Simulation summary

Compound  Space group  Theory  Temperature coefficient of resistance (TCR) at 300 K [% per K]  Electrical resistivity at 77 K [uOhm cm]  ρ_wire (8 nm, 300 K, best of three axes) [uOhm cm]  Current-weighted MFP at 300 K [nm]  Transport relaxation time τ_tr (Drude model, 300 K) [fs]  Electronic thermal conductivity from the Wiedemann–Franz law at 300 K [W/mK]
Zr6GaBi2  P-62m  PBEsol + spin-orbit coupling  0.36  7.9  36  8.4  25  15
Ni3PtSi4  P2_1/m  r²SCAN  0.38  2.2  22  9.4  14  44
FeB-type YNi  Pnma  r²SCAN  0.35  6.4  40  4.8  11  21
LaPtAgAl2  P4/nmm  r²SCAN  0.35  6.8  38  4.2  7.0  21
Hf2InC MAX phase  P63/mmc  r²SCAN  0.38  1.9  19  16  22  59
ScNbB4  Immm  r²SCAN  0.51  0.41  30  28  34  92
Sc2SbSe  Pmmn  r²SCAN  0.37  3.1  31  9.0  18  30
ZrNi4P2  P4_2/mnm  r²SCAN  0.38  5.1  49  3.2  10  17